compound	symmetry	theory	bandgap calculated with the DD-RSH-CAM functional [eV]
KPb<sub>5</sub>ScO<sub>12</sub>	C2/m	DD-RSH-CAM	2.86